Computed values

Gd2VZnAs2O2 (P-4m2)
functional: DFT (r2SCAN)
zz component of the Gd electric-field-gradient tensor in its principal axis system: 14.4 ×10²¹ V/m²
EFG asymmetry (Gd): 0.04
magnitude of the Gd quadrupole coupling constant: 441 MHz
highest ν_NQR(Gd): 220 MHz
zz component of the V electric-field-gradient tensor in its principal axis system: -0.55 ×10²¹ V/m²
EFG asymmetry (V): 0.07

Ba1 H1 Mg1 Sb1 (P3m1)
functional: hybrid DFT (HSE06)
calculated bandgap energy: 2.26 eV

Be9 Sc1 Tc2 (P6_3/mmc)
functional: DFT (r2SCAN)
real relative permittivity (n² − k²) at 633 nm: 2.5
imaginary permittivity ε″ at 633 nm: 26

Cr4 Hf1 Nb1 (F-43m), +3% biaxial strain in the (110) plane, other dimensions held
functional: v2-sregTM
DOS near E_F (about ±0.2 eV): 0.649 states/eV per atom

Ag2 Sc8 Zn1 (C2/m)
functional: DFT (r2SCAN)
ħω_p: 0.83 eV
Fermi-surface rms average of v_F: 1.40 ×10⁵ m/s
figure of merit ρ_0λ: 112 ×10⁻¹⁶ Ω m²
lowest plasma frequency ω_p: 0.68 eV
max. plasma freq.: 0.90 eV
ρλ product along the best axis: 95.6 ×10⁻¹⁶ Ω m²

Ga1 Ni2 Y1 (Pmma)
functional: DFT (r2SCAN)
mean Bader atomic volume of yttrium: 15.4 Å3
mean Bader atomic volume of nickel: 14.0 Å3
mean Bader atomic volume of gallium: 20.7 Å3

LiZn(CO3)(OH) (Pmn21), N on O's site, site 2a at 0 0.15 0.2
functional: hybrid DFT (HSE06)
remark: further charges may be stable
acceptor ionization energy (0/−): 2.82 eV
(0/−) acceptor level below the conduction band: 3.11 eV

Zn0.5Mg0.5GeAs2 (I-42d), random substitutional alloy
functional: hybrid DFT (HSE06)
calculated E_gap with SO coupling: 1.16 eV
calculated band-gap bowing: 0.22 eV

CsCl-type FeCo, dilute limit of Nb doping
functional: DFT (r2SCAN)
remark: it replaces Fe
ΔH_sol at saturation: 0.79 eV
ΔV on adding the solute: 6.5 Å³ per solute atom
impurity moment μ_imp: -0.2 μB

Pd3 Sb4 Sr2 Zr1 (P-4m2)
functional: DFT (r2SCAN)
calculated E_gap with SO coupling: 0.00 eV

triclinic CaGe2O5, La(Ca) defect
functional: r²SCAN with HSE06 band edges
remark: further charges may be stable
(+/0) donor level above the valence band: 4.58 eV
donor ionization energy (+/0): 0.04 eV

Y2Ru5SiB2 (P4/mbm)
functional: DFT (r2SCAN)
number of electrons in occupied 2p states per B atom: 2.4
centroid of the occupied B 2p PDOS (E_F = 0): -3.57 eV

Ni3RuSi4 (Pm), (111) surface, no spin
functional: DFT (r2SCAN)
surface formation energy: 1.97 J/m2

C1 Ge1 V2 (P6_3/mmc), neutral Va(C) defect, C-rich
functional: DFT (r2SCAN)
defect formation enthalpy ΔH_f: 2.11 eV

Mg1 Ni1 O6 Si2 (C2/c), at 600 K
functional: r²SCAN+U
force from third-order IFCs as % of that from second-order IFCs at classical thermal displacements: 19
percentage share of four-phonon interactions in the scattering of heat-conducting phonons: 10
tunnelling contribution as a percentage of thermal conductivity: 13

MgPt7Sb2P2 (I4/mmm)
functional: DFT (r2SCAN)
V/N: 18.3 A^3/atom